Crystal & Symmetry & Case & Functional & Remark & Result \\
\hline
In-Ga compound In$_{2}$Ga$_{3}$ & Fdd2 & - & r2SCAN meta-GGA & - & V$_{zz}$ at the In nucleus 4.54 ×10²¹ V/m²; (V$_{xx}$ − V$_{yy}$)/V$_{zz}$ at the In site 0.72; In quadrupolar coupling constant C$_{Q}$ (absolute value) 84.8 MHz; frequency of the uppermost In NQR line 13.5 MHz \\
zirconium gallium germanide Zr$_{5}$GaGe$_{3}$ & P6$_{3}$/mcm & - & r2SCAN meta-GGA & - & incompressibility 128 GPa \\
SeS & P2$_{1}$2$_{1}$2$_{1}$ & Te-for-Se substitution (Te$_{\mathrm{Se}}$) (site 2 of 2), site fraction 1/16 & DFT-LDA & doubtful: it includes the strain energy of another functional's geometry & ΔE$_{sub}$ 0.16 eV \\
LiH$_{3}$F$_{4}$ & R-3c & - & r2SCAN meta-GGA & - & V$_{zz}$ at the Li nucleus -0.031 ×10²¹ V/m²; (V$_{xx}$ − V$_{yy}$)/V$_{zz}$ at the Li site 0.00; Li quadrupolar coupling constant C$_{Q}$ (absolute value) 0.030 MHz; frequency of the uppermost Li NQR line 0.015 MHz; V$_{zz}$ at the H nucleus 1.94 ×10²¹ V/m²; (V$_{xx}$ − V$_{yy}$)/V$_{zz}$ at the H site 0.08 \\
magnesium palladium platinum silicide Mg$_{4}$PdPtSi$_{2}$ & P-6m2 & - & r2SCAN meta-GGA & - & unscreened Drude plasma frequency ħω_p 4.75 eV; smallest eigenvalue of the unscreened plasma frequency tensor 2.32 eV; position of the lowest plasmon resonance 15.31 eV; solar absorptivity of the opaque material 49 %; luminous transmittance of a 10 nm thick film 26 %; hyperbolic spectral bandwidth Δ(ħω) 0.29 eV \\
Nb-Pd compound NbPd$_{2}$ & Immm & - & r2SCAN meta-GGA & - & calculated density 10.87 g/cc; decomposition energy ΔE$_{d}$ (compound minus competing phases) -34 meV atom⁻¹; cohesive energy E$_{c}$ 5.31 eV/atom; electronic density of states at the Fermi level N(E$_{F}$) 0.58 per eV per atom \\
Mg-Rh-Cu compound Mg$_{2}$RhCu$_{2}$ & R-3m & - & r2SCAN meta-GGA & - & DOS at E$_{F}$ 0.37 per eV per atom \\
barium silver arsenide BaAgAs & P6$_{3}$/mmc & - & HSE06+SOC & - & equilibrium electron-hole pair density of the undoped crystal at 600 K 2.7e+16 per cm³; equilibrium electron-hole pair density of the undoped crystal at 900 K 6.7e+17 per cm³ \\
Pt(111) [Fm-3m]/BiTaO$_{4}$(010) [Pnna] & - & - & r2SCAN+rVV10 with HSE06 band edges & this method failed a lab check: a barrier's change between two metals on one substrate & Schottky barrier to the conduction band 2.61 eV; Schottky barrier to the valence band 1.60 eV \\
bismuth scandium oxide Bi$_{3}$ScO$_{7}$ & C222$_{1}$ & hole transport & r2SCAN+SOC & The undoped crystal's own electrons and holes change the coefficient by 10 μV/K or more up to 10²⁰ per cm³ at 300 K, up to 10²¹ at 600 K and up to 10²¹ at 900 K, and the second set's often at heavier doping and lower temperature too. Those values, of which some even have their sign reversed, hang on the overlap, and on giving electrons and holes the same relaxation time. r2SCAN can close a real gap. HSE06 gives these bands a gap of 0.12 eV & Seebeck coefficient α for a doping density of 1e+18/cm³ at 600 K -40 uV/K; Seebeck coefficient α for a doping density of 1e+19/cm³ at 600 K -38 uV/K; Seebeck coefficient α for a doping density of 1e+20/cm³ at 600 K -12 uV/K; Seebeck coefficient α for a doping density of 1e+21/cm³ at 600 K 95 uV/K \\
Si$_{2}$GeSn & Pmm2 & - & r2SCAN meta-GGA & - & unit cell dimension a 4.051 Å; unit-cell edge length b 4.078 Å; c lattice constant 11.64 Å; calculated density 4.276 g/cc; average nearest-neighbor distance 2.456 Å \\
Y4Te3S4 & C2/m & - & r2SCAN+rVV10 and r2SCAN & - & wavenumber of the most intense infrared band 258 cm-1; IR intensity of the most intense mode 1690 km/mol; infrared intensity sum 4905 km/mol; wavenumber of the highest-lying longitudinal polar phonon 328 cm-1 \\